DFT results

Q: What does LDA give for cubic HgBaKSb (F-43m)?
A: The E_form is -0.70 eV per atom.

Q: What does r²SCAN give for monoclinic GaScO3 (C2/m)?
A: The E_form is -2.97 eV per atom.